Calculations on a vertical molybdenum sulfide selenide/hafnium diselenide heterostructure of monolayers with r²SCAN+rVV10 yield an interlayer binding energy per unit area of 15.58 meV Å⁻², an interface spacing of 3.414 Å and an interfacial dipole shift of 0.013 eV.
With r²SCAN+rVV10, we obtain for a vertical Mo0.25W0.75Te2/bismuth selenide heterostructure of monolayers (remark: unreliable, as it has next to no gap) an interlayer binding energy per unit area of 15.70 meV Å⁻², an interface spacing of 3.533 Å and an interfacial dipole shift of -0.13 eV.
Calculations on a vertical MoSi2N4/PtTeS heterostructure of monolayers with r²SCAN+rVV10 yield an interlayer binding energy per unit area of 17.57 meV Å⁻², an interface spacing of 3.251 Å and an interfacial dipole shift of -0.219 eV.
Calculations on a vertical indium oxybromide/molybdenum disulfide heterostructure of monolayers with r²SCAN+rVV10 yield an interlayer binding energy per unit area of 12.7 meV Å⁻², an interface spacing of 3.40 Å and an interfacial dipole shift of -0.0280 eV.